Crystal, Space group, Method, Fe spin moment magnitude (with SOC) [Bohr magnetons]
FeSn2Y, "P-1, no. 2", DFT-r2SCAN, 2.51